Simulation summary

crystal	space group	system	method	calculated band gap [eV]
CsK2MnO4	I-42m	-	RS-DDH	5.20
ZnNi5	Cmmm	+3% axial strain along [100] at fixed cross-section	DFT-HSE06	0.00
K2LiIrH6	P-3m1	-	DFT-r2SCAN	3.66
SbSnPS6	R3	-	DFT-HSE06	0.90